FeV<sub>2</sub>Se<sub>4</sub> (I4<sub>1</sub>md), transition: Curie; PBE linear response, mean field; MFA Curie temperature from linear-response J<sub>ij</sub> 335 K